ZnNi2ZrSb2 (R3m)
functional: r2SCAN meta-GGA
density: 7.86 g/cm³
energy above competing phases: 20 meV/atom
cohesive energy: 4.11 eV/atom
states at Fermi level: 0.16 per eV per atom